| crystal | symmetry | theory | largest lasting moment of a d shell in the paramagnet [μB] | largest instantaneous moment of a d shell [μB] | mass enhancement of the quasiparticles |
|---|---|---|---|---|---|
| ZrV5O3 | P31m | PBEsol+DMFT | 0.603 | 1.973 | 1.661 |
| Ga3Co4V | Cmcm | PBEsol+DMFT | 0.351 | 1.799 | 1.637 |